Computed values

Compound  Space group  Theory  Remark  Total spin moment [μB per formula unit]
barium neodymium protactinium oxide Ba$_{2}$NdPaO$_{6}$  Fm-3m, cubic  DFT (PBEsol)  another spin order may be lower  3.0
barium cobalt niobium nitride BaCo$_{2}$NbN$_{3}$  P2$_{1}$/m, monoclinic  HSE06 hybrid DFT  the magnetic order is undecided  4.08
intermetallic NbRu$_{3}$Co$_{2}$  P-6m2, hexagonal  DFT (PBEsol)  another spin order may be lower  2.24
CEuSeZn$_{2}$  P3m1, trigonal  DFT (PBE)  another spin order may be lower  7.00
cubic CaFeO$_{3}$  -  DFT-LDA  -  3.29
lithium palladium hydride LiPdH$_{2}$  I4$_{1}$/amd, tetragonal  r2SCAN meta-GGA  -  0.00
calcium protactinium nitride Ca$_{2}$PaN$_{3}$  C2/c, monoclinic  r2SCAN meta-GGA  -  0.00
orthorhombic RuScSi  -  DFT (PBEsol)  -  0.00
potassium copper telluride K$_{3}$Cu$_{5}$Te$_{4}$  P-3m1, trigonal  optB86b-vdW  -  0.00
intermetallic FeAl  Pnma, orthorhombic  DFT (PBEsol)  another spin order may be lower  1.83
Cs4SiTe4  P-43n  r²SCAN+rVV10  -  0.00
Sc$_{5}$Se$_{4}$Te  Immm, orthorhombic  r2SCAN meta-GGA  -  0.00
Cr2FeCoO6  R3  PBE0  another spin order may be lower  11.0
intermetallic Rb$_{3}$Au$_{4}$In  R3m, rhombohedral  r2SCAN meta-GGA  -  0.00
scandium zinc germanide Sc$_{2}$Zn$_{3}$Ge  Pmc2$_{1}$, orthorhombic  r2SCAN meta-GGA  -  0.00
Mo$_{2}$S$_{7}$ScSi  P312, trigonal  r2SCAN meta-GGA  -  0.00